First-principles data

At the PBEsol level, Hg2GeTe4 (I-42m, no. 121) shows a median ħω of optical transitions of 2.575 eV.

According to HSE06+BSE, NaAuF2 (P6_3/mmc, no. 194) has a median ħω of optical transitions of 5.363 eV.

At the PBEsol level, SrO2 (Pnma) (+1.6% biaxial strain in the (001) plane) shows a median ħω of optical transitions of 9.588 eV, a strain energy Es of 2.234 meV atom⁻¹ and an average in-plane stress (σxx + σyy)/2 (tensile > 0) of 1.419 GPa.

At the r²SCAN level, Cs2LaScCd2S6 (C2/m, no. 12) (1/1 SL) shows a median ħω of optical transitions of 6.119 eV.

At the r²SCAN level, CoPS (Pca21) shows a median ħω of optical transitions of 3.470 eV.

According to r²SCAN, FrRbK2Cl4 (P2/m, no. 10) has a median ħω of optical transitions of 11.09 eV.

According to MS0, tetragonal scheelite BiVO4 has a median ħω of optical transitions of 5.776 eV.

At the r²SCAN level, β-AgGaO2 shows a median ħω of optical transitions of 6.699 eV.